DFT results

SNF (No. 114); vdW-DF; unit-cell volume: 358.8 Å³; number of atoms in the cell: 24
GdAgGe (No. 189); PBEsol; unit-cell volume: 183.1 Å³; number of atoms in the cell: 9
KLiCu2Cl4 (I222); LDA; unit-cell volume: 334.1 Å³; number of formula units Z: 2; volume per atom: 20.88 Å³
Ba2Rh4Sb3As (P-4m2); r2SCAN; unit-cell volume: 225.0 Å³; number of formula units Z: 1; volume per atom: 22.50 Å³
CoIr3Be4 (No. 229); r2SCAN; unit-cell volume (Z = 2): 167.2 Å³
WCr2 (No. 227); LDA; unit-cell volume (24 atoms): 297.8 Å³
Cd6SeS5 (P31m); PBEsol; unit-cell volume (Z = 1): 302.9 Å³
LaAcCuS4 (No. 11); r2SCAN; unit-cell volume (14 atoms): 322.4 Å³; volume per atom: 23.03 Å³
MgCd2Te3 (No. 186); r2SCAN; unit-cell volume (Z = 2): 417.2 Å³; volume per atom: 34.77 Å³
WInO4 (No. 14); PET-OMAD-S (machine-learned potential); unit-cell volume (12 atoms): 145.5 Å³
B4Sb3As (P-43m); PBEsol; unit-cell volume: 133.9 Å³; number of atoms in the cell: 8; volume per atom: 16.74 Å³
HfRuRhGa (F-43m); PBEsol; unit-cell volume (16 atoms): 238.0 Å³
defect chalcopyrite CdIn2Te4 (No. 82); r2SCAN; unit-cell volume: 509.0 Å³; number of atoms in the cell: 14
half-Heusler HfPtSn; r2SCAN+rVV10; unit-cell volume: 252.8 Å³; number of atoms in the cell: 12
Sr2AlInSn2 (No. 186); PBEsol; unit-cell volume: 348.4 Å³; number of formula units Z: 2
NbRhPtZn (No. 22); r2SCAN; unit-cell volume (Z = 4): 238.3 Å³
MnCo2As (No. 63); r2SCAN; unit-cell volume (Z = 4): 211.5 Å³; volume per atom: 13.22 Å³
RbBaHgBi (No. 216); r2SCAN; unit-cell volume: 625.9 Å³; number of atoms in the cell: 16; volume per atom: 39.12 Å³
Pb4Fe3InO4(BO3)4 (P-1); r2SCAN+U+rVV10; unit-cell volume (Z = 1): 357.3 Å³
NiSbO4 (I41md); r2SCAN; unit-cell volume: 253.0 Å³; number of atoms in the cell: 24
ScTeSe4 (No. 12); r2SCAN+D3(BJ); unit-cell volume: 308.8 Å³; number of formula units Z: 2
V2CP MAX phase; PET-OMAD-S (machine-learned potential); unit-cell volume: 86.23 Å³; number of formula units Z: 2
CsKZn2P2 (P-3m1); r2SCAN; unit-cell volume (6 atoms): 156.8 Å³
Fe4Ni5 (I4/mmm); r2SCAN+rVV10; unit-cell volume: 199.0 Å³; number of formula units Z: 2; volume per atom: 11.06 Å³
Sc2ZrIn (No. 25); r2SCAN+SOC; unit-cell volume: 92.59 Å³; number of atoms in the cell: 4
double perovskite Ba2NiWO6; r2SCAN+U; unit-cell volume: 528.8 Å³; number of atoms in the cell: 40
BaAg3Ga2 (Cmcm); r2SCAN; unit-cell volume: 534.7 Å³; number of atoms in the cell: 24
ZrCo6Si2Ge4 (No. 187); MACE-MPA-0 (machine-learned potential); unit-cell volume: 168.5 Å³; number of atoms in the cell: 13
Cd5In2Sn5O18 (No. 11); r2SCAN; unit-cell volume (60 atoms): 730.8 Å³
Fe4CoSiB2 (No. 140); r2SCAN; unit-cell volume (32 atoms): 310.1 Å³
NaCuMnGeO4 (No. 82); r2SCAN+U; unit-cell volume: 206.7 Å³; number of atoms in the cell: 16
melilite-type Na2ZnV2O7; r2SCAN; unit-cell volume: 344.4 Å³; number of formula units Z: 2; volume per atom: 14.35 Å³